First-principles data

| Compound | Space group | Functional | Electronic permittivity | Ionic permittivity | Refractive index | Birefringence | Reflectance below the gap | Electronic polarisability [Å³ per formula unit] |
|---|---|---|---|---|---|---|---|---|
| Mn(HSO4)2 | P21/c | r2SCAN+U and HSE06 | 2.35 | 2.89 | 1.53 | 0.052 | 0.044 | 11.7 |
| F6 Ni2 Zn1 | P4_2/mnm | r2SCAN+U and HSE06 | 2.40 | 3.18 | 1.55 | 0.035 | 0.046 | 7.70 |
| Sr3MgGeN4 | Pnna | r2SCAN | 5.29 | 10.7 | 2.30 | 0.039 | 0.155 | 20.7 |
| Ga1 In7 P8 | F-43m | r2SCAN and r2SCAN+rVV10 | 9.66 | 2.83 | 3.11 | 0.000 | 0.263 | 70.3 |